Computed values

Crystal & Functional & Areal energy density of the interface [J m⁻²] \\
\hline
Ge(110)/HfPt$_3$ interface & DFT (r2SCAN) & 0.97 \\
ZnSe(110)/Sc$_5$Si$_3$ interface & DFT (r2SCAN) & -1.12 \\
NbC on N-terminated diamond(110) & DFT (r2SCAN) & 6.56 \\
CrB on c-BN(110) & DFT (r2SCAN) & 4.99 \\
YZn12 on AlGaN2(10-10) & DFT (r2SCAN) & 1.23 \\
GaAs(001)/PtSn interface & DFT (r2SCAN) & 0.84 \\
β-Ga$_2$O$_3$(100)/Ti$_2$Ga interface & DFT (r2SCAN) & -1.24 \\
3C-SiC(110)/ScIr interface & DFT (r2SCAN) & 1.62 \\
CaSi on c-BN(001) & DFT (r2SCAN) & 3.11 \\
Si(110)/Ta$_2$Se interface & DFT (r2SCAN) & 0.32 \\
YIr on CdZnTe2(110) & DFT (r2SCAN) & -0.40 \\
CdSe(0001)/Mg interface & DFT (r2SCAN) & -1.32 \\